Calculated properties

According to HSE06, Sr2GeTe2F2 in P-4m2 has a softest optical mode frequency at q = 0 (negative if unstable) of 31.42 cm-1.
According to r2SCAN, SrMg3P4O14 in P21/c has a P–O nearest-neighbor distance of 1.51 Å, a Mg–O nearest-neighbor distance of 2.06 Å and a Sr–O nearest-neighbor distance of 2.57 Å.
At the r2SCAN+rVV10 level, amorphous Si70Ge16B14 oxide (remark: a learned potential made the glass) shows a mass density of 2.442 g/cm3, a Young's modulus of 56.042 GPa, a mean cation coordination number of 3.854, an average bond distance of 1.614 Å and an energy of formation from the elements of -2.707 eV/atom.
According to r2SCAN, the (10-1) surface of Fe3Al2Si3 in P-1 (ending in FeAl over Si) has a surface formation energy of 2.04 J/m^2.
According to HSE06, a Sc substitutional on Hf neighboring an Al substitutional on Hf in ZrHfO4 in Pc (an ordered alloy) (remark: the host may rearrange around Al_Hf–Sc_Hf(0)) has a complex binding energy for Al_Hf^0 + Sc_Hf^0 → (Al_Hf-Sc_Hf)^0 (energy released on pairing) of 1.35 eV.
According to r2SCAN, Ni2CaSi in P63/mmc has an EFG tensor eigenvalue Vzz for Ca of -3.87 ×10²¹ V/m², a calcium electric field gradient (EFG) asymmetry parameter of 0.00, a Ca quadrupolar coupling constant CQ (absolute value) of 3.82 MHz, a highest Ca NQR frequency of 0.819 MHz, an EFG tensor eigenvalue Vzz for Ni of 3.89 ×10²¹ V/m² and a nickel electric field gradient (EFG) asymmetry parameter of 0.00.
At the r2SCAN level, InAl2N3 in Cc shows a conduction-band Fröhlich electron–phonon coupling constant of 0.553, an electron polaron stabilization energy of 51 meV, an electron polaron effective mass of 0.28 m₀, a Fröhlich coupling constant α for holes of 1.72, a polaronic binding energy of a hole of 161 meV and a polaron mass for holes of 2.7 m₀.
According to PBEsol, Ga4In3BN8 in P3m1 has a hole effective mass mh* harmonically averaged over directions of 0.305 m₀.
At the r2SCAN level, RuBa2Rb3O6 in C2/m shows a density-of-states mass of conduction electrons of 12 m₀, a conduction band effective density of states Nc at 300 K of 1e+21 per cm³, a splitting between the lowest CB and the next like-spin CB of 0.00 eV, an effective hole mass of 7.1 m₀, a mh* (DOS) of 10 m₀ and a hole effective density of states (Nv) at 300 K of 8.1e+20 per cm³.
At the r2SCAN level, BaNaB9O15 in R3c shows an effective mass of electrons in the (001) plane of 0.65 m₀ and an electron m* (∥ c) of 0.63 m₀.
At the HSE06 level, BaMn3C4O12 in R32 shows an electronic part of the relative permittivity (εel) of 2.89, a refractive index n of 1.70, a birefringence Δn of 0.180, a reflectance in the transparent region below the gap of 0.067 and an electronic polarizability volume of 21.8 Å³ per formula unit.
According to r2SCAN with HSE06 band edges, a Sr substitutional on Ag in β-VAgO3 in Cm (site 2a at 0.3 0 0.91) (remark: further charges may be stable) has a N_unpaired (q = +1) of 0.00 and a N_unpaired (q = 0) of 1.
According to r2SCAN+rVV10, SnNpCs2Te4 in P2/m has a cohesive energy per atom of 3.53 eV/atom, a ρ of 5.85 g/cm3 and an E_form (SOC) of -1.030 eV/atom.
At the r2SCAN+U level, VFe2O4F in I41/amd shows a magnetization M of 0.00 μB per atom.
According to r2SCAN, La5InSn3 in P63/mcm has a net spin moment with SOC of 2.65 μB per formula unit.
According to r2SCAN+rVV10, GaLaBa2S5 in P-1 has an elastic modulus c45 of -1.2 GPa, an elastic modulus c46 of -2.0 GPa and an elastic modulus c56 of 1.3 GPa.